{"compound": "CoRh₂GeO₆", "space_group": "R3", "method": "r²SCAN+U", "width of the fully spin-polarized energy window below the VBM [eV]": 0.10, "opposite-spin CBM relative to the overall CBM [eV]": 0.00}
{"compound": "InHfIrO₆", "space_group": "P4₂nm", "method": "DFT (r2SCAN)", "indium electric field gradient (Vzz) [×10²¹ V/m²]": 8.93, "electric field gradient asymmetry η at the indium nucleus": 0.60, "unsigned quadrupole coupling constant (QCC) of In [MHz]": 167, "highest-frequency In NQR line [MHz]": 27.0}
{"compound": "Sr₂InPbP", "space_group": "P2₁/m", "method": "r²SCAN+rVV10", "g(EF) [per eV per atom]": 0.033}
{"compound": "C₁₄H₁₄Cl₂N₂O₄", "space_group": "P2₁", "method": "r²SCAN+rVV10", "E_above_hull [meV/atom]": 249, "cohesive energy (E_coh) [eV atom⁻¹]": 4.87, "crystal density [g cm⁻³]": 1.56}
{"compound": "ZrNi₂Pd", "space_group": "P4/mmm", "method": "DFT (r2SCAN)", "avg. Im ε_inter for λ from 800 to 2500 nm": 19}
{"compound": "MgIn₂Ga₉", "space_group": "P4/mmm", "method": "DFT (r2SCAN)", "interband ε2 at 0.5 eV": 184, "interband ε2 at 0.75 eV": 110, "interband ε2 at 1 eV": 72, "interband ε2 at 1.25 eV": 55, "interband ε2 at 1.5 eV": 43, "interband ε2 at 2 eV": 23}
{"compound": "Mg₄Rh₂GeSi", "space_group": "P-6m2", "method": "DFT (r2SCAN)", "reflectance dip wavelength [nm]": 680, "reflectance R(λ_dip) [%]": 52}
{"compound": "La₂GaGe₂", "space_group": "C2/m", "method": "DFT (r2SCAN)", "mean atoms-in-molecules (AIM) charge on La [e]": 1.40, "mean atoms-in-molecules (AIM) charge on Ga [e]": -0.45, "mean atoms-in-molecules (AIM) charge on Ge [e]": -1.17}
{"compound": "K3Ta2BiO9", "space_group": "P-3m1", "method": "WC", "lowest zone-centre optic mode frequency (negative when imaginary) [1/cm]": 110.8}
{"compound": "HfMoS₃Te", "space_group": "P3m1", "system": "-0.8% biaxial strain in the (0001) plane", "method": "DFT (LDA)", "average DOS within approximately ±0.2 eV of the Fermi level [states/eV per atom]": 0.314, "strain energy [meV/atom]": 1.924, "average of the two in-plane principal stresses (tension taken as positive) [GPa]": -1.805}
{"compound": "Ba₃Rh(BO₃)₃", "space_group": "R-3", "method": "hybrid DFT (HSE06)", "high-frequency dielectric constant": 3.54, "index of refraction (n)": 1.88, "refractive index anisotropy (Δn)": 0.093, "normal-incidence reflectance below the band gap": 0.094, "electronic part of the polarisability (αel) [Å³ per formula unit]": 23.2}
{"compound": "C₁₆H₁₀AgClN₂O₄(10-2) surface", "space_group": "Pc", "system": "outermost layer H, subsurface H and C, from the bulk band edges", "method": "r²SCAN+rVV10", "surface ionisation energy [eV]": 5.76}
{"compound": "CaCoFeF₆", "space_group": "P4₂nm", "method": "r²SCAN+U", "high-frequency edge of the phonon DOS [1/cm]": 521, "highest longitudinal-optic mode frequency at the Brillouin zone centre [1/cm]": 521, "⟨ωph⟩ [1/cm]": 254, "ΘD from the first moment of the phonon DOS [K]": 487, "widest phononic band gap [1/cm]": 0, "vibrational energy at 0 K [meV/atom]": 47.2}
{"compound": "Cr₃Mo₃Si₂", "space_group": "R-3", "system": "+2% uniaxial strain along [1-100]", "method": "CHGNet 0.3.0 (machine-learned potential)", "strain energy [meV/atom]": 2.419, "σ_uniaxial (tensile > 0) [GPa]": 2.800}
{"compound": "MoPt2", "space_group": "Immm", "method": "r²SCAN+rVV10", "magnetic moment [μ_B/atom]": 0.00}
{"compound": "Sr₃CaSO₃", "space_group": "Pm-3m", "method": "MACE-MPA-0 (machine-learned potential)", "remark": "doubtful: the cell and its end members may not have kept one structure", "ΔH_mix relative to Sr₃CaO₄ (Pm-3m) and Sr₃CaS₄ (Pm-3m) [meV/atom]": 245.9}
{"compound": "Ge8S3Se5", "space_group": "P1", "system": "neutral Ge vacancy (site 6 of 6), 32-atom cell", "method": "DFT (LDA)", "net spin magnetisation per cell [Bohr magnetons]": 0.000, "largest on-site spin moment [Bohr magnetons]": 0.000}
{"compound": "RbNb₂PS₁₀", "space_group": "Pc", "method": "r²SCAN with spin–orbit coupling", "valence-band spin splitting [meV]": 4, "magnitude of the conduction-band spin splitting [meV]": 11}
{"compound": "K₃Nb₃O₆(BO₃)₂", "space_group": "P31m", "method": "DFT (r2SCAN)", "average on-site harmonic force constant for potassium [N/m]": 39, "average on-site harmonic force constant for niobium [N/m]": 491, "average on-site harmonic force constant for boron [N/m]": 606, "average on-site harmonic force constant for oxygen [N/m]": 268}
{"compound": "CaICl2", "space_group": "P-1", "method": "r²SCAN+rVV10", "theoretical Eg (direct) [eV]": 1.24, "theoretical band-gap energy (incl. SOC) [eV]": 1.13}
{"compound": "Ti4Mo", "space_group": "R-3m", "method": "hybrid DFT (HSE06)", "V/N [Å³/atom]": 16.6}
{"compound": "YbNb(BO₃)₂", "space_group": "R-3", "method": "DFT (r2SCAN)", "spectral reflectance R(λ) at 450 nm [%]": 11, "spectral reflectance R(λ) at 550 nm [%]": 10, "spectral reflectance R(λ) at 633 nm [%]": 10, "spectral reflectance R(λ) at 650 nm [%]": 10}
{"compound": "MgRu₂Ge", "space_group": "Cmcm", "method": "DFT (r2SCAN)", "V/N [Å³/atom]": 14.8}
{"compound": "V2MoO8", "space_group": "C2/m", "system": "at 2 GPa", "method": "r²SCAN+SOC", "remark": "doubtful: the gap is so narrow that the bands may be crossed or inverted", "theoretical min. direct gap [eV]": 1.103}